DFT results

According to DFT-PBE, Be1 Eu1 O4 Si1 (space group Cc) has a total magnetic moment of 7.0 μB per formula unit.
At the rVV10 level, Be3Mn4Si3O12S (space group P-43n) (remark: in its own antiferromagnetic order) shows a total magnetic moment of 0.00 μB per formula unit.
According to r2SCAN+rVV10, As1 Fe1 Se1 (space group P2₁/c) has a total spin moment per formula unit of 0.00 μB.
At the DFT-r2SCAN level, Li1 Rh2 Sn1 (space group F4̄3m) shows a total magnetic moment of 0.00 μB per formula unit.
At the DFT-r2SCAN level, Co1 F6 K1 Rb1 (space group F4̄3m) (remark: another spin order may be lower) shows a magnetic moment of 5.00 μB per formula unit.
At the DFT-PBE level, Cr2 Ni1 Se4 (space group Fd3̄m) (remark: doubtful) shows a total magnetic moment of 4.41 μB per formula unit.
At the DFT-r2SCAN level, N2 S1 Sc3 (space group P6₃/mmc) shows a total magnetic moment per formula unit of 0.00 μB.
According to r2SCAN+rVV10, Al1 Re1 Th1 (space group Imm2) has a magnetic moment of 0.00 μB/formula unit.
At the DFT-r2SCAN level, Au14 In3 Li1 Zn10 (space group P1) shows a total magnetic moment of 0.00 μB/formula unit.
At the LDA+SOC level, Al1 Rh1 U1 (space group P6̄2m) (remark: other calculations of this phase find no net moment) shows a total magnetic moment of 1.17 μB per formula unit.
According to LDA+U, Ni1 O4 Ta1 (space group I4₁md) has a net moment of 1.00 μB/formula unit.
According to HSE06+D3, Cd1 Hg1 Se1 Te1 (space group R3m) has a magnetic moment of 0.00 μB per formula unit.
At the DFT-r2SCAN level, Mo3 O48 U1 Y24 (space group R3̄) shows a magnetic moment of 0.00 μB per formula unit.
At the DFT-r2SCAN level, Ca2 Fe2 O5 (space group Pmc2₁) shows a total magnetic moment of 0.00 μB/formula unit.
According to DFT-r2SCAN, F6 Hg1 Ir1 (space group R3̄) has a magnetic moment of 0.00 μB/formula unit.
According to DFT-r2SCAN, Cs1 Na1 Pb4 Pd3 (space group P6/mmm) has a net moment of 0.00 μB/formula unit.
According to DFT-r2SCAN, Co4GeTi (space group P-6m2) (remark: another spin order may be lower) has a magnetic moment of 3.57 μB per formula unit.
At the r2SCAN+rVV10 level, Cd1 O3 Se1 (space group Pnma) shows a magnetic moment per formula unit of 0.00 μB.
At the HSE06+D3 level, BiO(CH₄N₂)(CH₄PO₃N₂)(CH₅PO₃N₂)₂(OH)₂ (space group P1) shows a net magnetic moment of 0.00 μB per formula unit.
According to DFT-r2SCAN, CuBS2 (space group I-42d) has a total spin moment of 0.00 μB per formula unit.
According to DFT-r2SCAN, LaCo2Al9 (space group P6/mmm) has a magnetic moment of 0.00 μB per formula unit.
At the rSCAN level, Mn1 Pt1 Rh1 Sn1 (space group F4̄3m) (remark: another spin order may be lower) shows a magnetic moment of 4.66 μB/formula unit.
According to r2SCAN+U, Hf1 La2 Mg1 O6 (space group R3̄) has a total magnetic moment of 0.00 μB per formula unit.
At the r2SCAN+rVV10 level, B1 C2 Sr1 (space group Pnma) shows a magnetic moment of 0.00 μB per formula unit.
At the DFT-r2SCAN level, H4 V1 Zr1 (space group P4/mmm) shows a net magnetic moment of 1.91 μB per formula unit.
According to DFT-r2SCAN, Co2 Pt1 Zr2 (space group P4/mbm) has a total spin moment of 1.42 μB per formula unit.
According to DFT-r2SCAN, Na1 O6 Te1 U1 (space group C2/m) has a net moment per formula unit of 0.00 μB.
According to DFT-r2SCAN, Ba3 O20 Si4 Te1 Zn6 (space group C2/m) has a magnetic moment per formula unit of 0.00 μB.
According to HSE06+D3, InSeCl (space group Cm) has a total spin moment per formula unit of 0.00 μB.
At the DFT-HSE06 level, K4Bi3SbO12 (space group R3) shows a magnetic moment of 0.00 μB/formula unit.
According to SCAN, OsInO4 (space group P21/c) (remark: other calculations of this phase find no net moment) has a magnetic moment per formula unit of 2.50 μB.
According to DFT-r2SCAN, O6 Ti1 Zr2 (space group P4₂/mnm) has a magnetic moment per formula unit of 0.00 μB.